Formula & Space group & System & Theory & Remark & Result \\
\hline
Ru₁₅SnC₆₄O₆₄ & C2/m & - & r2SCAN+rVV10 & - & average volume per atom 15.3 A^3/atom \\
BeScAlO4 & Pnma & - & r2SCAN meta-GGA & - & theoretical energy band gap 5.33 eV \\
rubidium zinc phosphate & P2₁ & - & r2SCAN meta-GGA & - & enthalpy of formation -2.31 eV per atom \\
CaAg2Te2 & P-3m1 & - & GGA-PBEsol & - & electron band mass 0.11 m_e \\
strontium titanium trioxide & R3̄c & Tiᵢ, in the growth environment that most promotes this defect & r2SCAN with HSE06 band edges & further charges may be stable; By its imaginary polar vibration the perfect crystal would distort at 0 K, and these numbers are for the undistorted form & ΔEf(q = +4) with the Fermi energy at the VBM -8.24 eV; ΔEf(q = +3) with the Fermi energy at the VBM -5.57 eV \\
Ba2Ca2BiSbO & I4mm & - & r2SCAN + SOC & The undoped crystal's own electrons and holes change the coefficient by 10 μV/K or more up to 10¹⁹ per cm³ at 600 K and up to 10¹⁹ at 900 K, and the second set's often at heavier doping and lower temperature too. Those values hang on the gap, and on giving electrons and holes the same relaxation time. r2SCAN usually makes a gap too narrow. HSE06 gives these bands a gap of 0.39 eV & intrinsic a-axis conductivity per unit relaxation time (σa/τ) at T = 300 K 0.015 ×10¹⁸ per Ω m s; intrinsic a-axis conductivity per unit relaxation time (σa/τ) at T = 600 K 0.41 ×10¹⁸ per Ω m s; intrinsic a-axis conductivity per unit relaxation time (σa/τ) at T = 900 K 1.5 ×10¹⁸ per Ω m s; undoped electrical conductivity over relaxation time along the c axis at 300 K 0.00097 ×10¹⁸ per Ω m s; undoped electrical conductivity over relaxation time along the c axis at 600 K 0.027 ×10¹⁸ per Ω m s; undoped electrical conductivity over relaxation time along the c axis at 900 K 0.094 ×10¹⁸ per Ω m s \\
Cr₂PdSrO₈ & P3̄ & - & r2SCAN meta-GGA & - & magnetization M 0.17 μB per atom \\
Nb₃ScN₃ & Pm3̄m & - & r2SCAN meta-GGA & - & enthalpy of formation -1.41 eV per atom \\
Zr₄GaS₈ & R3̄m & - & r2SCAN+rVV10 & - & 4s orbital population per Ga atom (occupied states) 1.7; band center ε_4s − EF of occupied Ga states -4.37 eV; 4p orbital population per Ga atom (occupied states) 1.2; 4d orbital population per Zr atom (occupied states) 2.7; 3p orbital population per S atom (occupied states) 4.6; band center ε_3p − EF of occupied S states -3.93 eV \\
MnYbO₄ & I4₁/amd & - & r2SCAN+U & - & principal EFG component Vzz at the Mn site -3.02 ×10²¹ V/m²; Mn-site field-gradient asymmetry parameter 0.00; magnitude of e²qQ/h at the Mn site 24.1 MHz; Mn NQR frequency ν_NQR (highest line) 7.23 MHz; principal EFG component Vzz at the O site 7.90 ×10²¹ V/m²; O-site field-gradient asymmetry parameter 0.25 \\
ZnCuHfMg & F4̄3m & Zn_Mg×, relative to the pure elements, supercell of 32 atoms & GGA-PBEsol & - & energy of formation 0.07 eV \\
TlCs₂IBr₂ & I4/mmm & - & HSE06 hybrid DFT & - & theoretical smallest direct band-gap energy Eg,dir 3.53 eV; theoretical band-gap energy (incl. SOC) 3.09 eV; theoretical lowest direct energy gap with spin–orbit effects 3.09 eV \\
Gd3NbO7 & C2221 & - & r2SCAN meta-GGA & - & per cent change in a-axis length for a unit-cell volume change of 1 per cent 0.56; Δb/b (%) per 1% ΔV/V 0.27; % change in c per 1% change in cell volume 0.17 \\
DyIrAl2 & Cmcm & - & GGA-PBEsol & not the ground state & theoretical energy band gap 0.00 eV \\
Cu2MgSiTeSe3 & Cm & (110) surface, ending in half a plane of Mg over Te, from the bulk band edges & r2SCAN meta-GGA & - & surface electron affinity 4.04 eV \\
Au₄Sr & C2/m & - & r2SCAN meta-GGA & - & elastic modulus c46 3.1 GPa \\
ordered Mg₀.₅Cd₀.₅Se (102) & I4̄2d & - & r2SCAN meta-GGA & - & surface formation energy 0.46 J/m2 \\
In₆Zn₃Sr₂ & P6̄2m & - & r2SCAN meta-GGA & - & enthalpy of formation -0.35 eV per atom \\
SrAg2Ga & Pnma & - & r2SCAN meta-GGA & - & density of states at the Fermi energy 0.32 per eV per atom \\
C₁₀H₁₀FeN₄O₁₀ & P1̄ & - & B3LYP & - & theoretical energy band gap 2.74 eV \\
ZnHf₂Ge₄ & Cmcm & - & r2SCAN meta-GGA & - & average interband ε₂ between 800 and 2500 nm 39 \\
α-elemental nitrogen & Pa3̄ & - & r2SCAN+rVV10 & - & dNN(N–N) 1.09 Å \\
VB₂F₈ & C2/m & - & HSE06+D3(BJ) & - & largest single-site spin moment (m_max) 2.738 μ_B \\
NbTi₅C₆ & C2/m & - & PBEsol+DMFT at 600 K with a fixed double counting, paramagnetic & - & energy gap from paramagnetic DMFT 0.0 eV; correlation-induced mass enhancement calculated with DMFT 1.06; Sommerfeld coefficient γ per formula unit from DMFT 6.3 mJ/(mol K²); largest DMFT instantaneous on-site magnetic moment (z component) 1.64 μ_B; largest long-time local moment (z component, paramagnetic DMFT) 0.06 μ_B \\